CrCu4 (space group I4/m) by MACE-MPA-0 (machine-learned potential) → compression modulus 124 GPa
CoFeTa4O12 (space group Cmmm) by r²SCAN+U and PBEsol+U → ε∞ 5.83, ionic permittivity 26.6, index of refraction 2.41, birefringence δ 0.090, normal-incidence reflectance below the band gap 0.172, electronic contribution to the polarizability 30.6 Å³ per formula unit
CaLu2O4 (space group Pnma), Pm on Ca's site, in the growth that favours it most by r²SCAN with HSE06 band edges → defect formation energy at the valence band maximum (q = +1) -4.35 eV, defect formation energy at the valence band maximum (q = -1) 5.51 eV
cubic Al1 Nb1 (space group Fd-3m, #227), on the lattice of WAl by DFT-PBEsol (remark: without LO-TO splitting) → top zone-centre optical mode 363 1/cm
Lu3Sc3P2As3Sb (space group Cm) by OFR2 (remark: doubtful: it includes the strain energy of another functional's geometry) → formation energy -1.47 eV per atom
USn3 (space group Pm-3m) by DFT-r2SCAN → uranium 6d density of states at the Fermi energy per eV per uranium atom 0.44, uranium 5f density of states at the Fermi energy per eV per uranium atom 1.27, tin 5s density of states at the Fermi energy per eV per tin atom 0.068, tin 5p density of states at the Fermi energy per eV per tin atom 0.32
cubic Ag1 La1 Pt4 (space group F-43m, #216) by DFT-PBEsol → formation energy -0.69 eV per atom
SrSn2Te3 (space group Pmc21) by r²SCAN+rVV10 → atomic volume 33.5 Å^3/atom
trigonal Au9 Hf1 Ti2 (space group P-3m1, #164) by DFT-r2SCAN → atomic volume 17.9 Å^3/atom
cubic B12 H12 Rb2 (space group Fm-3, #202), (110) surface, terminated by H (out of B2H3) over 2 H, B, B2H2 (out of B2H3) and B2H, from the bulk band edges by DFT-r2SCAN → CBM depth below vacuum 1.56 eV
rhombohedral As4 Ga4 S1 Zn1 (space group R3m, #160), Ga on the Zn site (Ga_Zn), in the growth that favours it most by r²SCAN with HSE06 band edges (remark: further charges may be stable) → formation energy ΔEf with the Fermi level at the center of the bandgap 0.46 eV
orthorhombic Ag2 Ge1 S3 (space group Cmc21, #36), negative charge carriers (e⁻) by r²SCAN + spin-orbit coupling → Seebeck coefficient at 300 K and a carrier concentration of 1e+18 cm⁻³ -280 μV/K, Seebeck coefficient at 300 K and a carrier concentration of 1e+19 cm⁻³ -113 μV/K, Seebeck coefficient at 300 K and a carrier concentration of 1e+20 cm⁻³ -32 μV/K
hexagonal Bi3 In3 Sc10 (space group P-62m, #189) by DFT-r2SCAN → plasma frequency ωp 1.38 eV, rms band velocity at the Fermi level 2.00 ×10⁵ m/s, ρ0λ product 54.0 ×10⁻¹⁶ Ω m², min. plasma freq. 1.11 eV, ωp,max 1.50 eV, best-axis ρλ 47.2 ×10⁻¹⁶ Ω m²
cubic Al1 Hf1 Ir1 Ru1 (space group F-43m, #216), -1% uniaxial strain along [111] by DFT-PBEsol → calculated band gap 0.00 eV
trigonal Cl6 Mg1 Sc1 Tl1 (space group P-31c, #163) by r²SCAN+rVV10 → dE_g/dP -273 meV/GPa, calculated dE_g/d ln V 5.25 eV, calculated logarithmic volume derivative of the minimum direct bandgap 5.36 eV, bulk modulus under hydrostatic loading 19.2 GPa
monoclinic Ba2 Hf3 O8 (space group C2/m, #12), substitutional N on the O site (N_O), site 4i at 0.09 0 0.4 by r²SCAN with HSE06 band edges → ZPL position for electron capture by a center of charge 0 3.66 eV, relaxation energy for electron capture in charge state 0 1.26 eV, average phonon energy for electron capture in charge state 0 49 meV, lower-bound estimate of the Huang–Rhys parameter S for electron trapping in charge state 0 25.7, peak photon energy emitted if electron capture by the 0 charge state is radiative 2.40 eV
monoclinic Ga3 Mg2 Pd2 (space group C2/m, #12) by DFT-r2SCAN → spectral width of the indefinite-permittivity range 0.00 eV, absorptive part ε2 of the interband dielectric function averaged from 800 to 2500 nm 35
Au4InSn12 (space group Im-3) by DFT-r2SCAN → electronic density of states at the Fermi level N(EF) 0.44 per eV per atom
wurtsalt ZnZrN2 (space group P3m1), Tm on Zn's site, in equilibrium with the phases into which the crystal would decompose by r²SCAN with HSE06 band edges (remark: further charges may be stable) → defect formation energy at the valence band maximum (q = +1) -0.25 eV
fcc Au (111) on cubic CaO (100) by r²SCAN+rVV10 → minimum distance across the interface d_min 3.06 Å, dipole-induced potential shift at the interface 1.63 eV
monoclinic Al8 Fe1 Mg3 O36 Si10 (space group C2, #5) by DFT-HSE06 → calculated smallest direct gap 4.23 eV
Ti5WRh4 (space group P4/mmm) by DFT-r2SCAN → plasma frequency ωp 4.16 eV, rms band velocity at the Fermi level 3.53 ×10⁵ m/s, ρ0λ product 10.6 ×10⁻¹⁶ Ω m², min. plasma freq. 2.03 eV, ωp,max 4.89 eV, best-axis ρλ 7.70 ×10⁻¹⁶ Ω m²
SrAcInO4 (space group I4mm) by SevenNet-0+D3(BJ) (machine-learned potential) (remark: without LO-TO splitting) → top zone-centre optical mode 664 1/cm
rhombohedral F6 Rh1 Sr1 (space group R-3, #148) by r²SCAN shifted to the HSE06 gap → calculated offset of the absorption onset above the band gap 0.13 eV, direct-transition absorption onset at α = 10 × 10⁴ cm⁻¹ 2.39 eV, direct contribution to the absorption coefficient at 589 nm 0.00 per μm, limiting efficiency of a 0.5-micrometre-thick solar cell based on the direct absorption spectrum 4.6 %